DFT results

Calculations on orthorhombic Hf2ZnC [Cmcm, no. 63] with r²SCAN yield a density of 11.53 g/cm3, a cohesive energy per atom of 6.14 eV/atom and a total DOS at the Fermi energy of 0.36 per eV per atom.
Calculations on tetragonal BeZnTe2 [P-4m2, no. 115] with GGA-PBEsol yield an atomic volume of 25 Å3/atom.
With PET-OMAD-S (machine-learned potential), we obtain for cubic LiPdGa2 [Fm-3m, no. 225] (remark: without LO-TO splitting) a highest Γ-point phonon frequency of 351 cm^-1.
With PET-OMAD-S (machine-learned potential), we obtain for SrCd3O4 [Pm-3m] an atomic volume of 14 Å3/atom.
Calculations on monoclinic ScHf3N5 [Cm, no. 8] with r²SCAN yield a density of 9.39 g/cm3, a formation energy with respect to competing phases of 3 meV per atom and a cohesive energy per atom of 7.21 eV/atom.
With GGA-PBE, we obtain for tetragonal ThZn4 [I4/mmm, no. 139] a ΔHf of -0.3 eV/atom.
Calculations on H_{i} in orthorhombic TcAl6 [Cmcm, no. 63] with r²SCAN yield a binding energy for single-H insertion of -0.35 eV, a ΔV_rel(H_i) of 2.5 Å3 and a change in total magnetic moment of the cell on adding one H atom of 0.00 μB.
Calculations on cubic Hf3InC [Pm-3m, no. 221] (wavelength: 633, thickness: 10) with PBEsol, from the optical spectrum yield a ħω_p (Drude) of 3.43 eV.
Calculations on fcc palladium (under 10 GPa) with GGA-PBEsol yield a DOS near EF (about ±0.2 eV) of 2.030 states/eV per atom, an average vF of 3.134 10⁵ m/s, a Drude ħω_p (rms average over x, y and z) of 7.817 eV and a direction-averaged ρλ of 3.902 10⁻¹⁶ Ω m². Experiment gives Pd (Fm-3m) at ambient pressure a plasma energy of 5.5 eV.
With vdW-DF3-opt2, we obtain for orthorhombic indium oxide iodide [Cmcm, no. 63] a magnetization M of 0.0 Bohr magnetons per atom.
Calculations on hexagonal tetratantalum hafnium pentacarbide [P63/mmc, no. 194] with GGA-PBE yield a density of 13.82 g/cm3, a formation energy with respect to competing phases of 24 meV per atom, a cohesive energy per atom of 8.48 eV/atom and a total DOS at the Fermi energy of 0.24 per eV per atom.
With r²SCAN, we obtain for hexagonal tungsten monocarbide a density of 15.61 g/cm3, a formation energy with respect to competing phases of -172 meV per atom, a cohesive energy per atom of 7.97 eV/atom and a total DOS at the Fermi energy of 0.14 per eV per atom. As measured, it has a density of 15.7 g/cm³ (pore-free) and a cohesive energy of 8.31 eV per atom (hexagonal, atomization energy from thermochemical data at 298 K).